DFT results

TiHf3CN3 in #156 by PET-OMat-S (machine-learned potential) -> elastic constant C44 97.61 GPa, Poisson's ratio (Hill average) 0.257, longitudinal speed of sound in a polycrystal 6.009 km/s, transverse speed of sound in a polycrystal 3.436 km/s, elastic Debye temperature 504.4 K
Pt5Co3 in #123 by MACE-MPA-0 (machine-learned potential) -> elastic constant C44 118.5 GPa, Poisson's ratio (Hill average) 0.320, longitudinal speed of sound in a polycrystal 4.755 km/s, transverse speed of sound in a polycrystal 2.449 km/s, elastic Debye temperature 337.9 K
BeCd3N2O in #123 by SevenNet-0 (machine-learned potential) -> elastic constant C44 26.93 GPa, Poisson's ratio (Hill average) 0.372, longitudinal speed of sound in a polycrystal 4.792 km/s, transverse speed of sound in a polycrystal 2.162 km/s, elastic Debye temperature 307.7 K
GaPt4Si in #123 by MACE-MPA-0 (machine-learned potential) -> elastic constant C44 40.43 GPa, Poisson's ratio (Hill average) 0.401, longitudinal speed of sound in a polycrystal 3.858 km/s, transverse speed of sound in a polycrystal 1.569 km/s, elastic Debye temperature 209.2 K